First-principles data

Crystal, Space group, Theory, Remark, Result
cubic CaH₂, No. 225, LDA, -, unit-cell volume (12 atoms) 148.6 Å³; volume per atom 12.38 Å³
tetragonal Fe₃Rh₄Ga, No. 123, r2SCAN, -, cell volume V 107.1 Å³; number of formula units Z 1
tetragonal Tl₂PtBr₄, No. 139, rev-vdW-DF2, -, volume of the unit cell (14 atoms) 475.4 Å³
cubic Rh₂CuAl, No. 225, r²SCAN+D3(BJ), -, conventional cell volume 204.1 Å³; number of formula units Z 4
CoCN2, P63/mmc, PBEsol, -, volume of the unit cell (8 atoms) 68.44 Å³
monoclinic Co₃NiCu₁₀, No. 5, r2SCAN, -, cell volume V (28 atoms) 319.1 Å³
monoclinic CdHgZn₂Te₄, No. 8, HSE06, -, cell volume V 512.2 Å³; number of formula units Z 2; volume per atom 32.02 Å³
rhombohedral Na₂BiVO₆, No. 146, MACE-MPA-0 (machine-learned potential), -, volume of the conventional unit cell (hexagonal axes) 373.7 Å³; number of atoms in the cell 30
monoclinic HfTiGe₂O₈, No. 12, r2SCAN, -, unit cell volume 249.7 Å³; number of formula units Z 2; volume per atom 10.40 Å³
4Hb-TaSe₂, No. 194, LDA, -, cell volume 244.2 Å³; number of formula units Z 4
GeSi4C7, P-6, PET-MAD-S 1.6+D3(BJ) (machine-learned potential), doubtful: it relaxed to a cell whose proportions differ from the given one's by over 8%, unit cell volume (12 atoms) 165.5 Å³
hexagonal MoP, No. 187, LDA, -, unit cell volume 27.84 Å³; number of formula units Z 1; volume per atom 13.92 Å³
orthorhombic SrSi, No. 62, PBEsol, -, unit-cell volume (8 atoms) 212.9 Å³; volume per atom 26.62 Å³
BaCuSb, P-6m2, r2SCAN, -, volume of the unit cell 87.64 Å³; number of atoms in the cell 3
rhombohedral KYMgCdSeS₃, No. 160, r²SCAN+rVV10, -, "volume of the unit cell (hexagonal axes, 24 atoms) 612.2 Å³; volume per atom 25.51 Å³"
rhombohedral EuCuO₂, No. 166, r2SCAN, -, "volume of the unit cell (hexagonal axes, Z = 3) 196.4 Å³"